With r2SCAN+U+rVV10, we obtain for monoclinic V$_3$Cl$_8$ (C2/m) an in-plane effective mass of holes of 8.3 m₀, an effective hole mass for density of states calculations of 12 m₀, a VB effective density of states at room temperature of 1e+21 cm^-3, an energy separation to the next valence band of the same spin of 0.35 eV and an absolute energy difference between the majority- and minority-spin VBMs of 2.03 eV.